formula & space group & theory & result \\
\hline
Zn2Cl3Br & P3m1 & PBE+D4 & unit-cell volume 134.2 Å³; number of formula units Z 1 \\
Pt$_{3}$Ta & #11 & AM05 & unit cell volume (Z = 4) 244.2 Å³; volume per atom 15.26 Å³ \\
antiperovskite PbCa$_{3}$O & - & r2SCAN & unit cell volume 113.1 Å³; number of atoms in the cell 5 \\
Sn2SeTe & I41/amd & SevenNet-0 (machine-learned potential) & unit cell volume 486.3 Å³; number of atoms in the cell 16 \\
PdSO$_{4}$ & #229 & r2SCAN & conventional cell volume 1477 Å³; number of atoms in the cell 72 \\
Hf3ZrMn4Rh4Ge4 & P-43m & HSE06 & conventional cell volume 231.3 Å³; number of formula units Z 1; volume per atom 14.46 Å³ \\
GaRh$_{4}$Ca$_{2}$As$_{3}$ & #115 & r2SCAN & unit cell volume 176.5 Å³; number of atoms in the cell 10; volume per atom 17.65 Å³ \\
Au$_{3}$Gd & #225 & PBE & cell volume V (16 atoms) 335.5 Å³ \\
B2 AlIr & #221 & PBEsol & unit cell volume 26.72 Å³; number of formula units Z 1; volume per atom 13.36 Å³ \\
In2GaSb3 & Imm2 & r2SCAN & conventional cell volume (12 atoms) 396.0 Å³ \\
Ti$_{2}$BiLiO$_{6}$ & #25 & SevenNet-0 (machine-learned potential) & conventional cell volume (Z = 1) 137.0 Å³; volume per atom 13.70 Å³ \\
EuNiSi3 & I4mm & r2SCAN & unit cell volume 162.6 Å³; number of atoms in the cell 10 \\
KLi2Cu3P2 & R-3m & HSE06 & unit cell volume (hexagonal axes, Z = 3) 429.9 Å³; volume per atom 17.91 Å³ \\
CsNaGeF6 & C2 & r2SCAN & cell volume V (Z = 2) 338.3 Å³; volume per atom 18.80 Å³ \\
Ni$_{5}$CoAuMn & #47 & PBEsol & cell volume (8 atoms) 91.61 Å³ \\
Sn$_{2}$Ge$_{5}$Si & #6 & PBE+D3(BJ) & conventional cell volume 409.9 Å³; number of atoms in the cell 16; volume per atom 25.62 Å³ \\
Sn$_{3}$Sc$_{2}$Br$_{12}$ & #11 & r2SCAN+rVV10 & conventional cell volume 1088 Å³; number of atoms in the cell 34 \\
layered MoLiO$_{2}$ & #166 & r2SCAN & cell volume V (hexagonal axes, 12 atoms) 106.7 Å³; volume per atom 8.888 Å³ \\
GaPtRhMn & #216 & PBEsol & cell volume (16 atoms) 221.9 Å³ \\
TcMg & #221 & LDA & volume of the conventional unit cell (Z = 1) 29.92 Å³ \\
high quartz (SiO$_{2}$) & - & PBE & unit cell volume 126.2 Å³; number of formula units Z 3; volume per atom 14.03 Å³ \\
LaOBr & #129 & r2SCAN & unit-cell volume (Z = 2) 131.2 Å³; volume per atom 21.87 Å³ \\
PtIr$_{2}$ & #71 & r2SCAN & unit cell volume 87.29 Å³; number of atoms in the cell 6 \\
TaNbGe & #139 & PBEsol & unit cell volume 203.6 Å³; number of atoms in the cell 12; volume per atom 16.97 Å³ \\